Calculated properties

Ti2BiLiO6 (P4/mmm) by DFT-r2SCAN -> conventional cell volume (10 atoms) 114.9 Å³
Fe2RhP (I-4) by DFT-r2SCAN -> conventional cell volume 397.1 Å³, number of formula units Z 8, volume per atom 12.41 Å³
ZnAl2O4 spinel (Fd-3m) by LDA+U -> conventional cell volume 516.8 Å³, number of formula units Z 8
Tl2Pu3TeO12 (C2) by DFT-r2SCAN -> conventional cell volume (36 atoms) 653.8 Å³
YZrCu2Sn2 (P-6m2) by DFT-r2SCAN -> conventional cell volume 121.8 Å³, number of formula units Z 1
Na6Mg(SO4)4 (C2) by r2SCAN+rVV10 -> conventional cell volume 650.7 Å³, number of atoms in the cell 54
AgAsS2 (P21) by DFT-PBE -> conventional cell volume 185.8 Å³, number of formula units Z 2, volume per atom 23.22 Å³
Al4ZnSr3 (Pmmn) by DFT-r2SCAN -> conventional cell volume (16 atoms) 448.8 Å³
Al5Ti2 (R-3m) by DFT-PBEsol -> conventional cell volume (hexagonal axes, 21 atoms) 344.7 Å³, volume per atom 16.41 Å³
Pb3SiGe4 (P3m1) by DFT-PBEsol -> conventional cell volume (Z = 1) 229.6 Å³
AgBaAs (P63/mmc) by PET-MAD-S 1.6 (machine-learned potential) -> conventional cell volume 166.7 Å³, number of formula units Z 2
Ru2Os3CrV6 (Immm) by vdW-DF3-opt2 -> conventional cell volume (Z = 2) 317.0 Å³
TiO2 (P6222) by DFT-r2SCAN -> conventional cell volume (9 atoms) 178.1 Å³
Mn3Fe4Pt6Al7 (P4mm) by DFT-r2SCAN -> conventional cell volume (Z = 1) 275.6 Å³
PdCu2Au2 (I4/mmm) by DFT-r2SCAN -> conventional cell volume (10 atoms) 145.9 Å³
ZrSi4C5 (P3m1) by DFT-PBEsol -> conventional cell volume (Z = 1) 114.0 Å³
Cu3Au3Sn2 (P-6m2) by DFT-PBEsol -> conventional cell volume 133.1 Å³, number of atoms in the cell 8
Fe3MnCe2 (R-3m) by DFT-r2SCAN -> conventional cell volume (hexagonal axes, 18 atoms) 303.7 Å³, volume per atom 16.87 Å³
Nb2F9 (P1) by DFT-r2SCAN -> conventional cell volume 155.9 Å³, number of formula units Z 1
V2SiO4 (Fd-3m) by r2SCAN+U -> conventional cell volume 559.4 Å³, number of formula units Z 8
ScAg4 (I4/m) by r2SCAN+SOC -> conventional cell volume 177.2 Å³, number of formula units Z 2
Pb4GaZnCo6 (P6/mmm) by DFT-r2SCAN (remark: doubtful: the cell isn't fully relaxed) -> conventional cell volume (12 atoms) 213.5 Å³
CrMoPt2Ni12 (Cmmm) by MACE-MPA-0 (machine-learned potential) -> conventional cell volume (32 atoms) 382.6 Å³
MnGaSi (P4/nmm) by DFT-r2SCAN -> conventional cell volume (6 atoms) 84.30 Å³
Li3SbSe3S (Cm) by DFT-HSE06 -> conventional cell volume (Z = 2) 390.4 Å³
Zn2MgSTeSe (C2) by DFT-r2SCAN -> conventional cell volume (Z = 4) 591.6 Å³
PbTe (Fm-3m) by DFT-r2SCAN -> conventional cell volume (8 atoms) 279.0 Å³
orange HgI2 (I41/amd) by r2SCAN+rVV10 -> conventional cell volume 1931 Å³, number of formula units Z 16
Rb5CuO2Te (P4/mmm) by SevenNet-l3i5 (machine-learned potential) -> conventional cell volume 302.9 Å³, number of atoms in the cell 9
In4Ta11 (P2/m) by DFT-r2SCAN -> conventional cell volume (Z = 2) 561.3 Å³, volume per atom 18.71 Å³
GaRuMg (I4mm) by DFT-PBEsol -> conventional cell volume (Z = 2) 91.12 Å³, volume per atom 15.19 Å³
Mo5B2P (I4/mcm) by r2SCAN+SOC -> conventional cell volume 395.5 Å³, number of atoms in the cell 32, volume per atom 12.36 Å³